We ran r²SCAN on In1 O3 Sc1 [P6_3/mmc, no. 194] (at 600 kelvin) and found that its frequency below which heat is carried in 100 nm grains (50%) is 139 cm-1 and its frequency below which heat is carried in 100 nm grains (90%) is 354 cm-1.
When Cu2 In2 S3 Te1 [C2, no. 5] (at 300 kelvin) is calculated with r²SCAN, the frequency below which heat is carried in 100 nm grains (50%) is 42 cm-1 and the frequency below which heat is carried in 100 nm grains (90%) is 91 cm-1.
We ran r²SCAN+rVV10 on strontium polonide (SrPo) [Fm-3m, no. 225] (at 300 kelvin) and found that its frequency below which heat is carried in 100 nm grains (50%) is 49 cm-1 and its frequency below which heat is carried in 100 nm grains (90%) is 71 cm-1.
We ran r²SCAN on O5 Sb1 Ta1 [C2/c, no. 15] (at 300 kelvin) and found that its frequency below which heat is carried in 100 nm grains (50%) is 121 cm-1 and its frequency below which heat is carried in 100 nm grains (90%) is 347 cm-1.
We ran r²SCAN+rVV10 on Ba2BiMnS5 [Cmc21] (at 300 K) and found that its frequency below which heat is carried in 100 nm grains (50%) is 40 cm-1 and its frequency below which heat is carried in 100 nm grains (90%) is 103 cm-1.
We ran r²SCAN on Cr5 Ga2 Ti1 [P-4m2, no. 115] (at 600 kelvin) and found that its frequency below which heat is carried in 100 nm grains (50%) is 115 cm-1 and its frequency below which heat is carried in 100 nm grains (90%) is 212 cm-1.
We ran r²SCAN+U on Ba3 Mn1 O9 Ru2 [P-3m1, no. 164] (at 300 kelvin) and found that its frequency below which heat is carried in 100 nm grains (50%) is 81 cm-1 and its frequency below which heat is carried in 100 nm grains (90%) is 208 cm-1.
When Ca1 Mg2 N1 Sb1 [P4/mmm, no. 123] (at 300 kelvin) is calculated with r²SCAN, the frequency below which heat is carried in 100 nm grains (50%) is 112 cm-1 and the frequency below which heat is carried in 100 nm grains (90%) is 271 cm-1.
When Nb2 Ni1 S4 Se2 [C2/m, no. 12] (at 600 kelvin) is calculated with r²SCAN+rVV10, the frequency below which heat is carried in 100 nm grains (50%) is 68 cm-1 and the frequency below which heat is carried in 100 nm grains (90%) is 166 cm-1.
We ran r²SCAN+rVV10 on Br1 Cd1 S2 Sb1 [C2/m, no. 12] (at 300 kelvin) and found that its frequency below which heat is carried in 100 nm grains (50%) is 44 cm-1 and its frequency below which heat is carried in 100 nm grains (90%) is 154 cm-1.
When F1 La1 Te1 [P6_3/mmc, no. 194] (at 600 kelvin) is calculated with r²SCAN, the frequency below which heat is carried in 100 nm grains (50%) is 69 cm-1 and the frequency below which heat is carried in 100 nm grains (90%) is 119 cm-1.
We ran r²SCAN on Al2 Ni1 S4 [P4_122, no. 91] (at 300 kelvin) and found that its frequency below which heat is carried in 100 nm grains (50%) is 86 cm-1 and its frequency below which heat is carried in 100 nm grains (90%) is 197 cm-1.
When As4 Mg1 Sn2 Zn1 [I-4, no. 82] (at 600 kelvin) is calculated with r²SCAN+rVV10, the frequency below which heat is carried in 100 nm grains (50%) is 48 cm-1 and the frequency below which heat is carried in 100 nm grains (90%) is 113 cm-1.